We ran LDA on HfSiC2 [Cm] and found that its shortest distance from Hf to its first shell of neighbours is 2.092 Å and its longest distance from Hf to its first shell of neighbours is 2.403 Å.